Simulation summary

When MgPtCu4 (F-43m) is calculated with r2SCAN, the N(E_F) including spin-orbit coupling is 0.37 per eV per atom and the SOC-corrected cohesive energy is 3.94 eV/atom.
We ran r2SCAN on orthorhombic Ag₂AuZn₄ (Cmmm) and found that its N(E_F) including spin-orbit coupling is 0.25 per eV per atom.